formula  space group  system  functional  result
Ba<sub>2</sub>CoPdO<sub>6</sub> (barium cobalt palladium oxide)  C2/m, #12  -  HSE06 hybrid DFT  calculated band gap E<sub>g</sub> 0.00 eV
Sr2PtH6  Cmce  (110) surface, 10.2 Å film  rev-vdW-DF2  calculated minimum direct energy gap 1.945 eV
MoNiB<sub>2</sub> (molybdenum nickel boride)  Pnma, #62  -  DFT (PBEsol)  logarithmic average phonon frequency ω<sub>log</sub> 26.5 meV; λ⟨ω²⟩ 366 meV²
HfRuSi (hafnium ruthenium silicide)  P-62m, #189  (0001) slab, top layer Hf<sub>3</sub>Si, then Ru<sub>3</sub>Si<sub>2</sub>  r2SCAN meta-GGA  workfunction 4.16 eV
ScPd<sub>2</sub>Ge (scandium palladium germanide)  Cmcm, #63  -  r2SCAN meta-GGA  color coordinate L* 75; CIE a* 0.00; CIE b* 1; C* 2
Ni-Pt-Zn compound Ni<sub>2</sub>Pt<sub>3</sub>Zn  P4/mmm, #123  (0 0 1) slab, top layer a half-occupied layer of Zn, then Pt  r2SCAN meta-GGA  local magnetic moment of the topmost Ni atoms 1.02 μB; local magnetic moment of the topmost Pt atoms 0.22 μB
Sc-Pd-Ag compound ScPdAg<sub>4</sub>  F-43m, #216  -  HSE06 hybrid DFT  min. optical phonon freq. at Γ (imag. as negative) -25.85 cm^-1
Ti<sub>5</sub>Ge (titanium germanide)  Cmmm, #65  -  r2SCAN meta-GGA  elastic stiffness C44 68.3 GPa; elastic stiffness C55 101 GPa; elastic stiffness C66 67.9 GPa